Calculated properties

Se4TiZr [P2/m, #10]; PBE+D3(BJ); unit-cell volume: 134.2 Å³; number of atoms in the cell: 6
Nb2WMoC4 [Cm]; BLYP; unit-cell volume (16 atoms): 183.8 Å³; volume per atom: 11.49 Å³
BNb2 [Cmcm, #63]; r2SCAN; unit-cell volume (Z = 4): 164.0 Å³
Li2AuBi [F-43m]; PET-MAD-S 1.6 (machine-learned potential); unit-cell volume (16 atoms): 305.2 Å³; volume per atom: 19.08 Å³
Pd5Au2Cu [I4/mmm]; r2SCAN; unit-cell volume: 243.9 Å³; number of atoms in the cell: 16
Au5SbSi [P4/mmm, #123]; r2SCAN; unit-cell volume (7 atoms): 131.7 Å³
Ge3S2Se2Sn [Pm, #6]; rVV10; unit-cell volume: 393.2 Å³; number of formula units Z: 2
Ir2LaTa2 [Fmmm, #69]; OFR2; unit-cell volume (Z = 4): 418.6 Å³
Cd5O6Zn [C2/m, #12]; r2SCAN; unit-cell volume (Z = 2): 299.5 Å³
V2SnO6 [P-31m]; SevenNet-l3i5 (machine-learned potential); unit-cell volume: 99.17 Å³; number of atoms in the cell: 9
LiAg2CuCl4 [Pmn21]; r2SCAN; unit-cell volume: 366.6 Å³; number of atoms in the cell: 16; volume per atom: 22.91 Å³
Cu4GeNi [P4/nmm, #129]; r2SCAN; unit-cell volume (Z = 2): 141.1 Å³
AsCu3Te4 [I-42m, #121]; r2SCAN; unit-cell volume (16 atoms): 423.7 Å³
Al2InN7Sc4 [R3m, #160]; PBEsol; unit-cell volume (hexagonal axes): 443.0 Å³; number of formula units Z: 3; volume per atom: 10.55 Å³
Al3As2P [Cc, #9]; GFN1-xTB (tight binding); unit-cell volume (Z = 4): 516.0 Å³
Co3Ge2SiTi3 [P-6, #174]; PBEsol; unit-cell volume (Z = 1): 117.8 Å³
Al4TiW [F222, #22]; EAM (force field); unit-cell volume (Z = 4): 409.3 Å³
CdCu2Te4Ti [I-42m, #121]; PBE; unit-cell volume: 474.6 Å³; number of atoms in the cell: 16; volume per atom: 29.66 Å³
BaSr2Zn4 [Immm, #71]; r2SCAN; unit-cell volume: 421.0 Å³; number of formula units Z: 2
La6P4SeTe [C2/m, #12]; LDA; unit-cell volume: 658.2 Å³; number of formula units Z: 2; volume per atom: 27.43 Å³
AsInSe2Zn2 [Pmn21, #31]; r2SCAN+rVV10; unit-cell volume: 291.7 Å³; number of atoms in the cell: 12
K3S8Tm3Zr [R-3m, #166]; r2SCAN+rVV10; unit-cell volume (hexagonal axes, 45 atoms): 1156 Å³
CsRbGe2Cl6 [P4/mmm]; PBEsol; unit-cell volume: 282.0 Å³; number of formula units Z: 1
Al7Ca2Cd [P4mm, #99]; PET-OMAD-S (machine-learned potential); unit-cell volume (Z = 1): 209.8 Å³; volume per atom: 20.98 Å³